DFT results

monoclinic Ti$_{3}$Cr$_{5}$Li$_{4}$O$_{16}$ (Cm, No. 8)
functional: r2SCAN+U
cell volume V (56 atoms): 552.7 Å³

trigonal Ge$_{3}$Si (P3m1, No. 156)
functional: rVV10
cell volume V: 93.13 Å³
number of atoms in the cell: 4

rhombohedral ZnCdMgS$_{3}$ (R3m, No. 160)
functional: DFT-r2SCAN
cell volume V (hexagonal axes, Z = 3): 405.1 Å³

triclinic Hf$_{3}$GeO$_{8}$ (P1, No. 1)
functional: DFT-PBE
cell volume V: 137.5 Å³
number of formula units Z: 1
volume per atom: 11.46 Å³

alpha-SnO (P4/nmm, No. 129)
functional: r2SCAN0
cell volume V (4 atoms): 70.84 Å³

CsBi2VO6 (P-1)
functional: r2SCAN+rVV10
cell volume V (20 atoms): 396.2 Å³

CoPtSi2 (Pmc21)
functional: DFT-PBEsol
cell volume V: 104.5 Å³
number of formula units Z: 2

Nb$_{2}$CSn MAX phase
functional: DFT-PBEsol
cell volume V (Z = 2): 124.5 Å³

tetragonal In$_{2}$Cu$_{2}$NiPdZr$_{2}$ (P$\bar{4}$m2, No. 115)
functional: DFT-r2SCAN
cell volume V (8 atoms): 131.6 Å³
volume per atom: 16.45 Å³

orthorhombic Fe$_{25}$La$_{2}$P$_{12}$ (Pbam, No. 55)
functional: DFT-r2SCAN
cell volume V: 977.3 Å³
number of formula units Z: 2
volume per atom: 12.53 Å³

trigonal PdCl$_{2}$ (P$\bar{3}$m1, No. 164)
functional: DFT-PBE
cell volume V (9 atoms): 260.4 Å³

Pb2Te3O8 (Cmcm)
functional: DFT-r2SCAN
cell volume V (156 atoms): 2657 Å³

orthorhombic Pt$_{8}$MoTa (Cmmm, No. 65)
functional: DFT-HSE06
cell volume V: 306.1 Å³
number of atoms in the cell: 20

monoclinic TiU$_{2}$O$_{6}$ (P2/c, No. 13)
functional: DFT-r2SCAN
cell volume V (18 atoms): 227.3 Å³

monoclinic NaK$_{3}$Cs$_{2}$H$_{4}$F$_{2}$ (C2, No. 5)
functional: DFT-r2SCAN
cell volume V: 561.1 Å³
number of formula units Z: 2
volume per atom: 23.38 Å³

Al2SeS (R3m)
functional: PBE+D3(BJ)
cell volume V (hexagonal axes): 274.8 Å³
number of formula units Z: 3